Crystal & Space group & Theory & Remark & Result \\
\hline
HfTa2O6 & I4/mmm & PBEsol & - & conventional cell volume 185.0 Å³; number of atoms in the cell 18 \\
FeB-type hafnium monosilicide & - & HSE06 & - & unit-cell volume 135.9 Å³; number of formula units Z 4 \\
tetragonal Au$_4$Sn & I4/m & HSE06 & - & conventional cell volume (Z = 2) 185.9 Å³; volume per atom 18.59 Å³ \\
tetragonal Cr$_2$HfCN$_2$ & I4/mmm & PET-OMat-S (machine-learned potential) & not the ground state & volume of the conventional unit cell 124.4 Å³; number of formula units Z 2 \\